Simulation summary

DFT-LDA gives L12 YAl3 in Pm-3m a volume of the unit cell (Z = 1) of 73.12 Å³.
DFT (PBEsol) gives Al2TaC2 in C2/c a volume of the unit cell of 232.7 Å³ and a number of atoms in the cell of 20.
DFT (PBEsol) predicts that Ru3CoNi2 in Pmmm has a volume of the unit cell of 71.32 Å³, a number of formula units Z of 1 and a volume per atom of 11.89 Å³.
r2SCAN meta-GGA gives SrMo2O4 in P1 a volume of the unit cell (14 atoms) of 181.6 Å³ and a volume per atom of 12.97 Å³.
r2SCAN meta-GGA gives τ-MnAl in P4/mmm a volume of the unit cell of 26.78 Å³, a number of formula units Z of 1 and a volume per atom of 13.39 Å³.
DFT (PBEsol) predicts that InGaAl4P6 in Cm has a volume of the unit cell of 507.3 Å³, a number of formula units Z of 2 and a volume per atom of 21.14 Å³.
r2SCAN+U gives Sr2NiRhO6 in R-3 a volume of the unit cell (hexagonal axes) of 360.3 Å³, a number of formula units Z of 3 and a volume per atom of 12.01 Å³.
r2SCAN meta-GGA gives RbGaP4O12 in C2/m a volume of the unit cell of 1062 Å³, a number of atoms in the cell of 72 and a volume per atom of 14.75 Å³.